## Ga₂Cr₃V₃ (101̄1) surface (space group R32, No. 155), half a layer of V termination above VCrGa
DFT (r2SCAN) results
work function: 3.94 eV